* Ag₂HgSiTe₄ (I4̄2m), temperature: 300 K: r2SCAN+rVV10 lattice contribution to the thermal conductivity 0.45 W/(m·K), lattice contribution to thermal conductivity in the isotopically pure limit 0.45 W/(m·K), κ_L at 100 nm grain size 0.38 W/(m·K), lattice thermal diffusivity α_L 0.35 mm²/s, ρc_v 1.28 MJ/(m³ K), heat-capacity-weighted phonon–phonon linewidth in per cent of frequency 7.2